DFT results

crystal  symmetry  theory  result
AsIn2N  P3m1  SevenNet-l3i5 (machine-learned potential)  unit-cell volume 87.46 Å³; number of atoms in the cell 4
Cd3S2Se2Te2Zn3  Cm  PET-OMat-S (machine-learned potential)  unit-cell volume 656.3 Å³; number of atoms in the cell 24; volume per atom 27.35 Å³
β-gallium(III) selenide  -  DFT-LDA  unit-cell volume (20 atoms) 477.3 Å³
L12 Ni3Fe  Pm-3m  GGA-PBEsol  unit-cell volume (4 atoms) 42.41 Å³
BiCu2S4Sb  P21/m  PBE+D3(BJ)  unit-cell volume (Z = 2) 332.0 Å³
HfO2  Pca21  GGA-PBE  unit-cell volume (12 atoms) 135.0 Å³
Ag4ZnGe2S7  Cc  HSE  unit-cell volume 1243 Å³; number of atoms in the cell 56
Au2BaS4Si  I-42m  HSE  unit-cell volume 366.7 Å³; number of atoms in the cell 16
Ge2O8SiSn  Pm  MACE-MPA-0 (machine-learned potential)  unit-cell volume 119.7 Å³; number of formula units Z 1
Fe4Li3MoO8  C2/m  r2SCAN+U  unit-cell volume 309.8 Å³; number of atoms in the cell 32; volume per atom 9.680 Å³
Ir3Nb2Ni3  Pmmm  r²SCAN  unit-cell volume 108.5 Å³; number of formula units Z 1
SeSiTe  P21/c  r2SCAN+rVV10  unit-cell volume (48 atoms) 1472 Å³; volume per atom 30.67 Å³
Ir5NiPd2Si8  Cm  MACE-MPA-0 (machine-learned potential)  unit-cell volume (32 atoms) 458.7 Å³
Ga2IBr  C2/m  optPBE-vdW  unit-cell volume 585.0 Å³; number of formula units Z 4
Al2AsBiTe4  P2/m  AM05  unit-cell volume (8 atoms) 211.4 Å³
As5GaIn4  Imm2  GGA-PBEsol  unit-cell volume 540.4 Å³; number of formula units Z 2
ordered RaZr0.5Ti0.5O3  Amm2  r2SCANh  unit-cell volume 291.2 Å³; number of atoms in the cell 20
wurtzite CdS  P63mc  r2SCAN+D3(BJ)  unit-cell volume 99.91 Å³; number of formula units Z 2
MnNi2  I4/mmm  GGA-PBE  unit-cell volume (6 atoms) 70.58 Å³
N2Nb2SiTa2  F222  MACE-MPA-0 (machine-learned potential)  unit-cell volume 388.9 Å³; number of formula units Z 4
C2H3AgN4  C2/c  r2SCAN+rVV10  unit-cell volume 800.8 Å³; number of formula units Z 8; volume per atom 10.01 Å³
lithium perrhenate  I41/a  r²SCAN  unit-cell volume (24 atoms) 308.4 Å³
Si3Sn  P-4m2  GFN1-xTB (tight binding)  unit-cell volume 96.41 Å³; number of formula units Z 1; volume per atom 24.10 Å³
HfTi2Ga  Cmcm  r²SCAN  unit-cell volume (16 atoms) 288.0 Å³
NaCl-type scandium monosulfide  -  rev-vdW-DF2  unit-cell volume 139.0 Å³; number of atoms in the cell 8
O2PbSTi  P4/mmm  MACE-MPA-0+D3(BJ) (machine-learned potential)  unit-cell volume (Z = 1) 76.05 Å³
PbGeSiO6  P2  GGA-PBE  unit-cell volume (9 atoms) 163.0 Å³; volume per atom 18.11 Å³
CaCu3Ti4O12  Im-3  r2SCAN+U  unit-cell volume 405.2 Å³; number of formula units Z 2
Mg4O5Sc  R-3m  r²SCAN  unit-cell volume (hexagonal axes) 580.2 Å³; number of formula units Z 6
In2O7V2  Cm  r2SCAN+U  unit-cell volume (Z = 2) 293.5 Å³
IrO12Y6  R-3  MACE-MPA-0 (machine-learned potential)  unit-cell volume (hexagonal axes) 790.7 Å³; number of formula units Z 3
gallium nitride  -  PBE+D3  unit-cell volume (4 atoms) 46.88 Å³